Computed values

| Formula | Symmetry | Method | Result |
|---|---|---|---|
| Mg2W3O8 | P63mc | DFT (r2SCAN) | density 8.42 g/cm³; cohesive energy 6.28 eV/atom |
| Ca(OCN)2 | Immm | rev-vdW-DF2 | density 2.22 g/cm³ |